Computed values

crystal & symmetry & method & remark & net moment per formula unit [μB] \\
\hline
Cu1 Pt1 Rb1 Se5 & P21/m, no. 11 & r2SCAN+rVV10 & - & 0.00 \\
Mg1 O2 Zn1 & R-3m, no. 166 & hybrid DFT (HSE06) & - & 0.00 \\
Mn1 O3 Pb1 & P1, no. 1 & r2SCAN+rVV10 & the magnetic order is undecided & 1.27 \\
F13 H15 O19 Zn16 & P1, no. 1 & DFT (r2SCAN) & - & 0.00 \\
Ce2(CN2)NBr & Cmmm & DFT (r2SCAN) & - & 2.00 \\
Cr1 Mn1 Te3 Zn1 & P3m1, no. 156 & r2SCAN+rVV10 & - & 0.47 \\
K1 O8 Ru2 Sr1 & C2/m, no. 12 & DFT (r2SCAN) & - & 3.0 \\
Cl8 H4 N2 S6 & C2, no. 5 & r2SCAN+D4 & - & 0.00 \\
Ga1 Pd2 Sn1 & P21, no. 4 & DFT (r2SCAN) & - & 0.00 \\
FeHfTe & F-43m & DFT (r2SCAN) & - & 0.00 \\
Bi2 Cd1 Mg2 & P3m1, no. 156 & DFT (PBEsol) & - & 0.00 \\
Co1 In1 Rh1 Ti1 & I-4m2, no. 119 & DFT-LDA & - & 0.00 \\
Cl4 Pb1 & C2/c, no. 15 & r2SCAN+rVV10 & - & 0.00 \\
L12 MnPt3 & Pm-3m & BLYP & - & 4.27 \\
Cu3 Nb1 O4 & P63, no. 173 & DFT (r2SCAN) & - & 0.00 \\
Mn2 O7 Y2 & Fd-3m, no. 227 & DFT (PBEsol) & - & 6.00 \\
Co5 Ir1 Ni4 & P3m1, no. 156 & DFT (PBEsol) & another spin order may be lower & 11.04 \\
Ge2 Te4 Zr5 & R-3m, no. 166 & DFT (PBE) & - & 0.00 \\
V3Mn3Sn2 & Amm2 & DFT (r2SCAN) & doubtful; another spin order may be lower & 4.54 \\
H4 K3 Na1 & Pm-3m, no. 221 & DFT (r2SCAN) & - & 0.00 \\
Cs2 Hg1 P2 Zn1 & C2/m, no. 12 & hybrid DFT (HSE06) & - & 0.00 \\
Ba1 Ir1 O3 & C2/c, no. 15 & DFT (r2SCAN) & - & 0.98 \\
Bi1 La1 O2 Se1 & I41/amd, no. 141 & DFT (r2SCAN) & - & 0.00 \\
Ag1 Sc2 Te4 Tl1 & Cmcm, no. 63 & DFT (r2SCAN) & - & 0.00 \\